At the r2SCAN+rVV10 shifted to the HSE06 gap level, monoclinic InSbS (C2/m) shows an index of refraction at 4° to the a-axis for a wavelength of 589 nm of 3.21, a refractive index nb at 589 nm of 3.52 and a refractive index n for 589 nm light polarised almost normal to the a–b plane of 3.88.
According to DFT (PBEsol), trigonal MgHg₄Zn₃Te₈ (P3m1) (remark: doubtful: the gap is so narrow that the bands may be crossed or inverted) has a calculated E_gap of 0.0 eV.
At the vdW-DF3-opt1 level, rhombohedral In₃B₂AsSb₄ (R3m) (remark: doubtful: it includes the strain energy of another functional's geometry) shows an E_f of 0.3 eV atom⁻¹.
According to r2SCAN+rVV10, amorphous Si50P26B24 oxide (remark: a learned potential made the glass; the cells have voids) has a mean Z*_B of 2.37 e, a mean Z*_O of -1.56 e, a mean Z*_P of 3.43 e and a mean Z*_Si of 3.35 e.